Simulation summary

G₀W₀@r²SCAN gives Pt$_{2}$NiTa in I4/mmm, tetragonal an inelastic lifetime τ of 2 eV electrons in the G0W0 approximation of 8.2 fs, a G₀W₀ IMFP for 2 eV electrons of 2.5 nm, a G₀W₀ IMFP for 5 eV electrons of 1.5 nm, a G0W0 hole lifetime at 2 eV of 3.6 fs and a hole IMFP at 2 eV (G0W0) of 1.2 nm.
G₀W₀@r²SCAN gives CaZr3S6 in C2/m (start: r²SCAN) an inelastic lifetime τ of 2 eV electrons in the G0W0 approximation of 1.5 fs, a G₀W₀ IMFP for 2 eV electrons of 0.7 nm, a G0W0 hole lifetime at 2 eV of 18.9 fs, a hole IMFP at 2 eV (G0W0) of 5.7 nm and a G₀W₀ IMFP for 5 eV electrons of 0.5 nm.
G₀W₀@r²SCAN predicts that SnIrCa in Pnma, orthorhombic has an inelastic lifetime τ of 2 eV electrons in the G0W0 approximation of 4.9 fs, a G₀W₀ IMFP for 2 eV electrons of 2.5 nm, a G₀W₀ IMFP for 5 eV electrons of 0.6 nm, a G0W0 hole lifetime at 2 eV of 5.1 fs and a hole IMFP at 2 eV (G0W0) of 0.48 nm.
G₀W₀@r²SCAN predicts that Hf2As3 in P4/nmm (start: r²SCAN) has an inelastic lifetime τ of 2 eV electrons in the G0W0 approximation of 13.4 fs, a G₀W₀ IMFP for 2 eV electrons of 5.6 nm and a G₀W₀ IMFP for 5 eV electrons of 0.9 nm.
G₀W₀@r²SCAN predicts that ZnAl2Ge in P4/mmm has an inelastic lifetime τ of 2 eV electrons in the G0W0 approximation of 12.8 fs, a G₀W₀ IMFP for 2 eV electrons of 20.1 nm, a G₀W₀ IMFP for 5 eV electrons of 4.1 nm, a G0W0 hole lifetime at 2 eV of 11.5 fs and a hole IMFP at 2 eV (G0W0) of 16.3 nm.
G₀W₀@r²SCAN predicts that Pb$_{6}$LaSr in P4/mmm, tetragonal has an inelastic lifetime τ of 2 eV electrons in the G0W0 approximation of 9.2 fs, a G₀W₀ IMFP for 2 eV electrons of 1.5 nm, a G₀W₀ IMFP for 5 eV electrons of 0.9 nm, a G0W0 hole lifetime at 2 eV of 6.0 fs and a hole IMFP at 2 eV (G0W0) of 3.8 nm.
G₀W₀@r²SCAN gives Al$_{4}$Cu in I4/mmm, tetragonal an inelastic lifetime τ of 2 eV electrons in the G0W0 approximation of 14.1 fs, a G₀W₀ IMFP for 2 eV electrons of 19.3 nm, a G₀W₀ IMFP for 5 eV electrons of 4.2 nm, a G0W0 hole lifetime at 2 eV of 14.8 fs and a hole IMFP at 2 eV (G0W0) of 14.2 nm.
G₀W₀@r²SCAN gives Sr2SnBi2 in Cmc21 (start: r²SCAN) an inelastic lifetime τ of 2 eV electrons in the G0W0 approximation of 18.2 fs, a G₀W₀ IMFP for 2 eV electrons of 6.1 nm, a G0W0 hole lifetime at 2 eV of 14.2 fs, a hole IMFP at 2 eV (G0W0) of 3.8 nm and a G₀W₀ IMFP for 5 eV electrons of 0.83 nm.
G₀W₀@r²SCAN predicts that SnAg$_{3}$ in I4/mmm, tetragonal has an inelastic lifetime τ of 2 eV electrons in the G0W0 approximation of 13.7 fs, a G₀W₀ IMFP for 2 eV electrons of 15.9 nm, a G₀W₀ IMFP for 5 eV electrons of 3.8 nm, a G0W0 hole lifetime at 2 eV of 13.1 fs and a hole IMFP at 2 eV (G0W0) of 12.8 nm.